InSbGeTe4 (space group R3m) / rVV10 / conventional cell volume (hexagonal axes): 668.4 Å³ / number of formula units Z: 3
CoTaTiSi2 (space group No. 119) / SevenNet-0 (machine-learned potential) / unit-cell volume (10 atoms): 149.6 Å³
tantalum nickel sulfide (space group No. 63) / DFT-r2SCAN / conventional cell volume: 667.5 Å³ / number of formula units Z: 4
Lu4TiO4Se4 (space group C2/m) / MACE-MPA-0 (machine-learned potential) / unit-cell volume: 475.7 Å³ / number of atoms in the cell: 26 / volume per atom: 18.29 Å³